{"compound": "CsK2TcO4", "space_group": "I-42m", "method": "DFT (r2SCAN)", "E(VB) − E(VB−1) in the spin channel of the valence-band maximum [eV]": 0.13}
{"compound": "Ba2ZrF8", "space_group": "Pnma", "system": "(001)-oriented surface, top layer 2 F, then F", "method": "DFT (r2SCAN)", "surface relaxation Δz of the outer F atoms (relative to the slab center, outward positive) [angstrom]": -0.10}
{"compound": "ThCr2Si2-type BaRh2As2", "space_group": "I4/mmm", "method": "PET-MAD-S 1.6 (machine-learned potential)", "atomic volume [Å^3/atom]": 21.5}
{"compound": "Cu3In2", "space_group": "C2/m", "method": "DFT (r2SCAN)", "DOS within ~0.2 eV of E_F [states/eV per atom]": 0.233, "ΔE relative to P-3m1 [meV atom⁻¹]": 67.87}
{"compound": "NbMn4Al", "space_group": "F-43m", "method": "DFT (r2SCAN)", "ε″ (interband, 0.5 eV)": 81, "ε″ (interband, 0.75 eV)": 52, "ε″ (interband, 1 eV)": 47, "ε″ (interband, 1.25 eV)": 50, "ε″ (interband, 1.5 eV)": 42, "ε″ (interband, 2 eV)": 32}
{"compound": "Ag2MnSiSe4", "space_group": "I-42m", "method": "r2SCAN+rVV10", "average spin moment m_s per Mn site including the moments it induces [μB]": 5}
{"compound": "Rb2PbCl4", "space_group": "C2/m", "method": "DFT (PBEsol)", "computed lowest direct band-gap energy E_dir [eV]": 3.356}
{"compound": "CuGaGe13Si17", "space_group": "Pm", "method": "DFT (r2SCAN)", "average Cu Bader charge [e]": -0.31, "average Ga Bader charge [e]": 0.36, "average Ge Bader charge [e]": -0.21, "average Si Bader charge [e]": 0.16}
{"compound": "NbO2", "space_group": "C2", "method": "DFT (r2SCAN)", "first moment of the normalized niobium partial phonon density of states [cm-1]": 242, "first moment of the normalized oxygen partial phonon density of states [cm-1]": 418}
{"compound": "SrYF5", "space_group": "C2/c", "system": "Y_Sr", "method": "r2SCAN with HSE06 band edges", "photoluminescence linewidth at room temperature for recombination of a valence-band hole with the defect in charge state 0 [eV]": 0.85}
{"compound": "ZnTa2O6", "space_group": "C2/m", "system": "n-type carriers", "method": "HSE06 + SOC", "thermoelectric power at room temperature and a carrier density of 1e+18 cm⁻³ [uV/K]": -725, "thermoelectric power at room temperature and a carrier density of 1e+19 cm⁻³ [uV/K]": -528, "thermoelectric power at room temperature and a carrier density of 1e+20 cm⁻³ [uV/K]": -336, "thermoelectric power at room temperature and a carrier density of 1e+21 cm⁻³ [uV/K]": -165}
{"compound": "Pb3BeN2O", "space_group": "P4/mmm", "method": "DFT (r2SCAN)", "min. optical phonon freq. at Γ (imag. as negative) [cm-1]": -272.6}
{"compound": "Ti5Sn2C3", "space_group": "R-3m", "method": "DFT (r2SCAN)", "small-sphere absorption in water over the 400–700 nm range [μm²/μm³]": 13, "small-sphere absorption in water over the 700–1350 nm range [μm²/μm³]": 6.1}
{"compound": "YScV2O8", "space_group": "I-4m2", "method": "SCAN", "m_e* [m₀]": 1.15}
{"compound": "La5V2O12", "space_group": "C2", "method": "r2SCAN+U", "computed E_gap [eV]": 1.47}
{"compound": "Sr2MgCu2", "space_group": "Immm", "method": "DFT (r2SCAN)", "small-sphere absorption in water over the 400–700 nm range [μm²/μm³]": 36, "small-sphere absorption in water over the 700–1350 nm range [μm²/μm³]": 5.0}
{"compound": "V9Au2Al", "space_group": "Pmmm", "method": "DFT (r2SCAN)", "avg. Bader vol. (V) [Å3]": 12.4, "avg. Bader vol. (Au) [Å3]": 22.8, "avg. Bader vol. (Al) [Å3]": 15.3}
{"compound": "Sr2CuTaO6", "space_group": "Fm-3m", "method": "DFT (r2SCAN)", "largest local moment [μB]": 1.03, "μ_0M_s [T]": 0.00, "energy of the lowest non-ferromagnetic order relative to the ferromagnetic state [meV per magnetic atom]": -117}
{"compound": "LaGaO3", "space_group": "Pcca", "method": "r2SCAN+rVV10", "E_f [eV/atom]": -2.91}
{"compound": "TiNi5Cu2", "space_group": "I4/mmm", "system": "-1.6% biaxial strain in the (001) plane", "method": "DFT (r2SCAN)", "E(ε) − E(0) [meV atom⁻¹]": 3.571, "⟨σ_∥⟩ (tension positive) [GPa]": -3.143}
{"compound": "MgZnSeTe", "space_group": "R3m", "system": "Sb substituting for Se, 1 in 7", "method": "WC", "net spin magnetization integrated over the cell [μB]": 1, "largest local spin magnetic moment μ_spin [μB]": 0.428}
{"compound": "CGe5Si2", "space_group": "Pmm2", "method": "hybrid DFT (HSE06)", "E_f [eV/atom]": 0.27}
{"compound": "BiFe2InO6", "space_group": "R3", "method": "r2SCAN+U", "effective mass of conduction electrons within the a–b plane [m₀]": 1.4, "electron effective mass along the c axis [m₀]": 14}
{"compound": "Ag2ZnSnS4", "space_group": "C222_1", "method": "DFT (r2SCAN)", "crystallographic density D_x [g/cm3]": 4.55, "energy above the lowest-energy combination of other phases [meV atom⁻¹]": 49, "crystal binding energy relative to isolated atoms [eV/atom]": 3.24, "lab value": "Ag2ZnSnS4 (pirquitasite, I-4): density 4.822 g/cm³ (calculated from X-ray cell, X-ray diffraction)"}